Calculated properties

Within r2SCAN, La3N2Se (space group P-3m1, #164) is found to have a volume-normalized absorption cross section of a small nanosphere in water (400–700 nm) of 5.6 μm²/μm³ and a volume-normalized absorption cross section of a small nanosphere in water (700–1350 nm) of 19 μm²/μm³.
MoBiO4F (space group C2/m, #12) was studied in r2SCAN, where its low-frequency dielectric constant equals 18.6.
VCuF6 (space group P-1, #2) was studied in r2SCAN, where its electron DOS mass mde equals 3.8 m₀, its conduction band effective density of states Nc at 300 K equals 1.8e+20 cm^-3, its E(next same-spin CB) − E(lowest CB) equals 0.30 eV, its opposite-spin CB edge relative to the overall CB minimum equals 1.05 eV, its hole effective mass equals 6.6 m₀ and its mh* (DOS) equals 7.5 m₀.
Within LDA, KGaO2 (space group P63/mmc) is found to have a low-frequency dielectric constant of 11.0.
Within r²SCAN+rVV10, ZnHoCsSe3 (space group Cmcm, #63) is found to have an EFG Vzz (Cs) of 5.87 ×10²¹ V/m², an EFG asymmetry (Cs) of 0.43, a magnitude of CQ(Cs) of 0.487 MHz, a highest zero-field quadrupole resonance frequency of the Cs nuclei of 0.102 MHz, an EFG Vzz (Zn) of -3.73 ×10²¹ V/m² and an EFG asymmetry (Zn) of 0.20.
Within r2SCAN, Ga5ZnSr2 (space group Cmcm, #63) is found to have an unscreened Drude ħω_p of 3.43 eV, a lowest unscreened intraband plasma energy over electric-field directions of 2.79 eV, a lowest plasmon energy of 12.28 eV, a total solar absorptance of an opaque surface of 43 %, a visible light transmission (VLT) through a 10 nm film of 18 % and a bandwidth of hyperbolic dispersion of 0.00 eV.
Ce2Ge3O9 (space group P-1, #2) was studied in r²SCAN+U shifted to the HSE06 gap, where its direct-transition absorption onset at α = 1 × 10⁴ cm⁻¹ equals 5.10 eV, its calculated absorption threshold measured from the band-gap energy equals 2.20 eV, its direct-transition absorption onset at α = 10 × 10⁴ cm⁻¹ equals 6.47 eV, its direct optical absorption coefficient α at λ = 589 nm equals 0.00 per μm and its η_max of an ideal 0.5 μm thick solar cell (direct transitions only) equals 0.8 %.
Sn in place of Si at the interface of CoSi2(001) on Si(001), with half a plane of Co (0.84×10¹⁴ per cm²) was studied in r2SCAN (remark: the contact is strongly strained; an idealized interface; this method failed its lab check), where its segregation energy from bulk Si equals -0.29 eV and its impurity segregation energy (interface minus bulk CoSi2) equals -1.27 eV.
Within r2SCAN, V2EuCa2O8 (space group R-3m, #166) is found to have a magnitude of CQ(Eu) of 603 MHz, a highest zero-field quadrupole resonance frequency of the Eu nuclei of 181 MHz, an EFG Vzz (V) of -0.90 ×10²¹ V/m², an EFG asymmetry (V) of 0.00, a magnitude of CQ(V) of 1.13 MHz and a highest zero-field quadrupole resonance frequency of the V nuclei of 0.241 MHz.
NpPN (space group Cmcm, #63) was studied in r2SCAN, where its plasma frequency ωp equals 2.49 eV, its Fermi velocity vF (rms) equals 2.76 ×10⁵ m/s, its figure of merit ρ0λ equals 26.9 ×10⁻¹⁶ Ω m², its smallest intraband plasma frequency equals 0.46 eV, its maximum Drude plasma frequency equals 3.90 eV and its resistivity–mean free path product along the best axis equals 13.0 ×10⁻¹⁶ Ω m².
BeGeP2 (space group I-42d, #122) was studied in PBEsol, with HSE06's band energies, where its relative contribution of acoustic modes to the resistivity of holes, to the nearest 5% equals 20 %, its momentum scattering time of holes equals 100 fs, its c-axis hole mobility (tetragonal, trigonal or hexagonal crystal) equals 380 cm²/Vs, its μp along the axis of maximum hole mobility, from full matrix elements equals 430 cm²/Vs, its p-type Seebeck coefficient magnitude predicted by that model for 10¹⁸ carriers/cm³ equals 420 μV/K and its hole DOS effective mass from the HSE06 band structure equals 0.61 m₀.
Zn3PbHgS3Te2 (space group Cm, #8) (lattice parameters set to CdHgZn3S3Te2 values) was studied in r2SCAN, where its calculated minimum direct band gap equals 1.196 eV.
AlRu5Ti2B2 (space group P4/mbm, #127) was studied in r2SCAN, where its unscreened Drude ħω_p equals 3.64 eV, its lowest unscreened intraband plasma energy over electric-field directions equals 2.50 eV, its lowest plasmon energy equals 23.95 eV, its total solar absorptance of an opaque surface equals 45 %, its visible light transmission (VLT) through a 10 nm film equals 17 % and its bandwidth of hyperbolic dispersion equals 0.00 eV.
ordered Cd0.25Zn0.75S0.75Se0.25 (space group R3m, #160) (lattice parameters set to MgZn3S3Se values) was studied in RS-DDH, where its calculated minimum direct band gap equals 2.646 eV.
An As_{S} center in antimony thiophosphate (SbPS4) (space group P-1, #2) (Wyckoff 2i, x = 0.2, y = 0.87, z = 0.75, growth conditions giving the defect its lowest formation energy) was studied in r²SCAN+rVV10 with HSE06 band edges, where its formation energy with the Fermi level at midgap equals 0.73 eV.
In3Pt4CaBa2 (space group P-4m2, #115) was studied in r2SCAN, where its Ba 5d partial density of states at the Fermi level per eV per Ba atom equals 0.53, its Ca 3d partial density of states at the Fermi level per eV per Ca atom equals 0.32, its Pt 5d partial density of states at the Fermi level per eV per Pt atom equals 0.25, its In 5s partial density of states at the Fermi level per eV per In atom equals 0.098 and its In 5p partial density of states at the Fermi level per eV per In atom equals 0.60.
In0.25Al0.75As0.375P0.625/GaAs on GaAs(001) was studied in HSE06 with spin–orbit coupling, where its valence-band edge of In0.25Al0.75As0.375P0.625 above that of GaAs equals -0.661 eV, its calculated band gap of In0.25Al0.75As0.375P0.625 equals 1.984 eV and its calculated band gap of GaAs equals 1.304 eV.
Within HSE06, Al on Be's site in Hg4BeSe5 (space group I-4) is found to have a (0/+) CTL above the VBM of 0.62 eV and a (0/+) CTL below the CBM of 0.00 eV.
Within r2SCAN, Y2NiAl8 (space group P4/mmm) is found to have an a-axis lattice constant of 4.220 Å and a c lattice constant of 11.03 Å.
Within HSE06, CuMn4Hf5 (space group P4/mmm, #123) (remark: doubtful: the run may have ended in a false, metastable or unconverged electronic or spin state) is found to have a DOS within ~0.2 eV of EF of 0.520 states/eV per atom, a DOS spin polarization near EF of -21.62 % and a largest on-site spin moment of 4.194 μB.
Within r²SCAN+rVV10, AcSrTlBr6 (space group P-31c, #163) is found to have an energy above hull (E_hull) of 107 meV atom⁻¹, a crystal binding energy relative to isolated atoms of 3.88 eV atom⁻¹, a calculated density of 4.60 g/cm^3 and a formation energy with SOC of -1.960 eV atom⁻¹.
ordered CaAl0.5Ga0.5TaO5 (space group C2, #5) was studied in WC (remark: doubtful: it includes the strain energy of another functional's geometry), where its formation energy equals -2.88 eV atom⁻¹.
Within r2SCAN, Sc2ZrPdCu2Al3 (space group Amm2) is found to have a bulk modulus of 117 GPa.
Within r²SCAN+rVV10, dilanthanum triselenide (La2Se3) (space group P21/m, #11) is found to have a u_rms(La) along a at 298 K of 0.102 Å, a root-mean-square displacement of lanthanum atoms along b at 298 K of 0.086 Å, a square root of the c-axis mean-square displacement (MSD) of La at 298 K of 0.089 Å, a u_rms(Se) along a at 298 K of 0.099 Å, a root-mean-square displacement of selenium atoms along b at 298 K of 0.097 Å and a square root of the c-axis mean-square displacement (MSD) of Se at 298 K of 0.101 Å.